First-principles data

r²SCAN run on Pd8ZnP2 (C2/m) finished: imaginary part of the interband dielectric function at 0.5 eV = 90, imaginary part of the interband dielectric function at 0.75 eV = 55, imaginary part of the interband dielectric function at 1 eV = 36, imaginary part of the interband dielectric function at 1.25 eV = 27, imaginary part of the interband dielectric function at 1.5 eV = 23, imaginary part of the interband dielectric function at 2 eV = 17
r²SCAN run on CaIn (Cmmm) finished: imaginary part of the interband dielectric function at 0.5 eV = 30, imaginary part of the interband dielectric function at 0.75 eV = 22, imaginary part of the interband dielectric function at 1 eV = 40, imaginary part of the interband dielectric function at 1.25 eV = 23, imaginary part of the interband dielectric function at 1.5 eV = 18, imaginary part of the interband dielectric function at 2 eV = 13
r²SCAN run on SrMg2In3 (P63/mmc) finished: imaginary part of the interband dielectric function at 3 eV = 6.7, imaginary part of the interband dielectric function at 5 eV = 2.5
r²SCAN run on La2Ga (Pnma) finished: imaginary part of the interband dielectric function at 0.5 eV = 59, imaginary part of the interband dielectric function at 0.75 eV = 47, imaginary part of the interband dielectric function at 1 eV = 49, imaginary part of the interband dielectric function at 1.25 eV = 37, imaginary part of the interband dielectric function at 1.5 eV = 36, imaginary part of the interband dielectric function at 2 eV = 27
r²SCAN run on Ta5W4Rh (P4/mmm) finished: imaginary part of the interband dielectric function at 0.5 eV = 101, imaginary part of the interband dielectric function at 0.75 eV = 73, imaginary part of the interband dielectric function at 1 eV = 57, imaginary part of the interband dielectric function at 1.25 eV = 44, imaginary part of the interband dielectric function at 1.5 eV = 29, imaginary part of the interband dielectric function at 2 eV = 20
r²SCAN run on La2Al3Sn3 (Pmmm) finished: imaginary part of the interband dielectric function at 3 eV = 11, imaginary part of the interband dielectric function at 5 eV = 7.1
r²SCAN run on HfPdAgAl (F-43m) finished: imaginary part of the interband dielectric function at 3 eV = 10, imaginary part of the interband dielectric function at 5 eV = 11
r²SCAN run on La3PdZn (C2/m) finished: imaginary part of the interband dielectric function at 0.5 eV = 78, imaginary part of the interband dielectric function at 0.75 eV = 55, imaginary part of the interband dielectric function at 1 eV = 42, imaginary part of the interband dielectric function at 1.25 eV = 37, imaginary part of the interband dielectric function at 1.5 eV = 32, imaginary part of the interband dielectric function at 2 eV = 23
r²SCAN run on Co2TaGa (Fm-3m) finished: imaginary part of the interband dielectric function at 3 eV = 30, imaginary part of the interband dielectric function at 5 eV = 13
r²SCAN run on YHf2N3 (P-3m1) finished: imaginary part of the interband dielectric function at 0.5 eV = 58, imaginary part of the interband dielectric function at 0.75 eV = 13, imaginary part of the interband dielectric function at 1 eV = 4.9, imaginary part of the interband dielectric function at 1.25 eV = 2.5, imaginary part of the interband dielectric function at 1.5 eV = 1.4, imaginary part of the interband dielectric function at 2 eV = 0.69
r²SCAN run on MgHf2Zr3 (P4/mmm) finished: imaginary part of the interband dielectric function at 3 eV = 13, imaginary part of the interband dielectric function at 5 eV = 7.6
r²SCAN run on Zr4CSe5 (C2/m) finished: imaginary part of the interband dielectric function at 3 eV = 7.4, imaginary part of the interband dielectric function at 5 eV = 10
r²SCAN run on Mn2FeNi (I-4m2) finished: imaginary part of the interband dielectric function at 3 eV = 24, imaginary part of the interband dielectric function at 5 eV = 7.1
r²SCAN run on ZrNi2Si2 (I4/mmm) finished: imaginary part of the interband dielectric function at 3 eV = 14, imaginary part of the interband dielectric function at 5 eV = 9.2
r²SCAN run on MgHf2Zr6 (P-6m2) finished: imaginary part of the interband dielectric function at 0.5 eV = 49, imaginary part of the interband dielectric function at 0.75 eV = 60, imaginary part of the interband dielectric function at 1 eV = 60, imaginary part of the interband dielectric function at 1.25 eV = 42, imaginary part of the interband dielectric function at 1.5 eV = 33, imaginary part of the interband dielectric function at 2 eV = 19
r²SCAN run on WMo4Al (C2/m) finished: imaginary part of the interband dielectric function at 0.5 eV = 73, imaginary part of the interband dielectric function at 0.75 eV = 53, imaginary part of the interband dielectric function at 1 eV = 49, imaginary part of the interband dielectric function at 1.25 eV = 48, imaginary part of the interband dielectric function at 1.5 eV = 40, imaginary part of the interband dielectric function at 2 eV = 33